DFT results

## LiCuPtO4 (Imma)
r²SCAN+U results
free-carrier plasma frequency: 1.78 eV
rms Fermi velocity ⟨v_F²⟩^(1/2): 1.79 ×10⁵ m/s
figure of merit ρ_0λ: 30.3 ×10⁻¹⁶ Ω m²
minimum plasma frequency: 1.11 eV
largest intraband plasma frequency: 2.41 eV
resistivity–mean free path product along the best axis: 16.7 ×10⁻¹⁶ Ω m²

## RhPd2In6 (P-3m1)
r2SCAN results
free-carrier plasma frequency: 7.21 eV
rms Fermi velocity ⟨v_F²⟩^(1/2): 10.1 ×10⁵ m/s
figure of merit ρ_0λ: 9.82 ×10⁻¹⁶ Ω m²
minimum plasma frequency: 6.94 eV
largest intraband plasma frequency: 7.35 eV
resistivity–mean free path product along the best axis: 9.48 ×10⁻¹⁶ Ω m²

## Ca6Au2N (P21/c)
r2SCAN results
free-carrier plasma frequency: 2.48 eV
rms Fermi velocity ⟨v_F²⟩^(1/2): 3.88 ×10⁵ m/s
figure of merit ρ_0λ: 33.4 ×10⁻¹⁶ Ω m²
minimum plasma frequency: 2.28 eV
largest intraband plasma frequency: 2.58 eV
resistivity–mean free path product along the best axis: 31.1 ×10⁻¹⁶ Ω m²

## LaRh4Sn6 (I-42m)
r2SCAN results
free-carrier plasma frequency: 2.82 eV
rms Fermi velocity ⟨v_F²⟩^(1/2): 4.45 ×10⁵ m/s
figure of merit ρ_0λ: 28.5 ×10⁻¹⁶ Ω m²
minimum plasma frequency: 1.88 eV
largest intraband plasma frequency: 3.19 eV
resistivity–mean free path product along the best axis: 23.0 ×10⁻¹⁶ Ω m²